Simulation summary

We ran r2SCAN, Reuss's bound at 300 K on LaB6 (Pm-3m, #221) and found that its Reuss bulk modulus K_R at 300 K (r2SCAN) is 172.7 GPa. Measurements on it find a bulk modulus of 170 GPa (single crystal, 200 K, ultrasonic).
We ran r2SCAN, Reuss's bound at 300 K on Hf2NbAl (Cmcm, #63) and found that its Reuss bulk modulus K_R at 300 K (r2SCAN) is 123.2 GPa.